La3N2 (No. 164) was studied in r²SCAN+rVV10, where its mean Bader charge on lanthanum atoms equals 1.27 e and its mean Bader charge on nitrogen atoms equals -1.82 e.
Cs3CmF6 (No. 14) was studied in DFT (r2SCAN), where its mean Bader charge on cesium atoms equals 0.92 e, its mean net Bader charge per curium atom equals 2.27 e and its mean Bader charge on fluorine atoms equals -0.84 e.
Within DFT (r2SCAN), Sn2Zn4Sc3 (No. 12) is found to have a mean Bader charge on scandium atoms of 1.44 e, a mean Bader charge on zinc atoms of -0.51 e and a mean Bader charge on tin atoms of -1.13 e.
Within r²SCAN+rVV10, PbKRb2Br6 (No. 14) is found to have a mean Bader charge on rubidium atoms of 0.86 e, a mean Bader charge on potassium atoms of 0.83 e, a mean Bader charge on lead atoms of 1.31 e and a mean Bader charge on bromine atoms of -0.64 e.
Within r²SCAN+rVV10, HgCaK2Sb2 (No. 72) is found to have a mean Bader charge on potassium atoms of 0.76 e, a mean Bader charge on calcium atoms of 1.34 e, a mean Bader charge on mercury atoms of -0.24 e and a mean Bader charge on antimony atoms of -1.31 e.
Within DFT (r2SCAN), IrSrGe3 (No. 107) is found to have a mean Bader charge on strontium atoms of 1.40 e, a mean Bader charge on iridium atoms of -1.20 e and a mean Bader charge on germanium atoms of -0.07 e.
Within DFT (r2SCAN), NiSrGe2 (No. 63) is found to have a mean Bader charge on strontium atoms of 1.36 e, a mean Bader charge on nickel atoms of -0.42 e and a mean Bader charge on germanium atoms of -0.47 e.
Within DFT (r2SCAN), CoIr6Pt (C2/m) is found to have a mean Bader charge on cobalt atoms of 0.60 e, a mean Bader charge on iridium atoms of -0.07 e and a mean Bader charge on platinum atoms of -0.16 e.
Within DFT (r2SCAN), Zn2NiY (No. 63) is found to have a mean Bader charge on yttrium atoms of 1.70 e, a mean Bader charge on nickel atoms of -0.91 e and a mean Bader charge on zinc atoms of -0.39 e.
C3H6NNaO4 (No. 14) was studied in r²SCAN+rVV10, where its mean Bader charge on sodium atoms equals 0.90 e, its mean Bader charge on carbon atoms equals 0.78 e, its mean Bader charge on oxygen atoms equals -1.16 e, its mean Bader charge on nitrogen atoms equals -0.65 e and its mean Bader charge on hydrogen atoms equals 0.34 e.
Within DFT (r2SCAN), Al4Au3CuBa2 (No. 115) is found to have a mean Bader charge on barium atoms of 1.25 e, a mean Bader charge on copper atoms of -0.87 e, a mean Bader charge on gold atoms of -2.27 e and a mean Bader charge on aluminum atoms of 1.29 e.
BaLaMg10 (Pmmm) was studied in DFT (r2SCAN), where its mean Bader charge on barium atoms equals 1.04 e, its mean Bader charge on lanthanum atoms equals 1.11 e and its mean Bader charge on magnesium atoms equals -0.22 e.